DFT results

According to r²SCAN, CuAu8Al2 (P-1) has a mean Cu Bader volume of 12.0 Å³, a mean Au Bader volume of 20.4 Å³ and a mean Al Bader volume of 5.9 Å³.

At the RS-DDH level, PbCaSe2 (R-3m) shows a calculated band gap of 2.00 eV.